[revPBE] klockmannite CuSe [P6_3/mmc]: ΔHf = -0.10 eV/atom; vs experiment: formation enthalpy = -39.5 kJ/mol, or -0.205 eV/atom (α, 298.15 K, direct synthesis calorimetry)
[DFT-r2SCAN] Sc3Cu4Ge4 [Immm]: ΔHf = -0.61 eV/atom
[DFT-r2SCAN] Pt2VTa [Cmmm]: ΔHf = -0.66 eV/atom
[r2SCAN+rVV10] NaC4 [Immm]: ΔHf = 0.03 eV/atom